Computed values

* HfRh4Zn2Ga [P4/mmm], (101) surface, ending in half a plane of Zn over Rh: r2SCAN meta-GGA outer atoms move out from slab middle (Zn) -0.11 Å